Q: What does PBEsol+D3(BJ) give for TeAsI in P3m1?
A: The directionally averaged hole effective mass (harmonic mean) is 0.256 m_e, the Voigt–Reuss–Hill shear modulus is 24.00 GPa, the E_Hill is 59.60 GPa, the C11 is 82.51 GPa and the C12 is 20.60 GPa.

Task: estimate the r2SCAN meta-GGA result for the (1 1 0) face of CsSbF₄ in Pbam (outermost layer Cs, subsurface F).
Answer: E − E_VBM of occupied surface states 0.13 eV and mean tensile surface stress (τ11 + τ22)/2 -0.1 N/m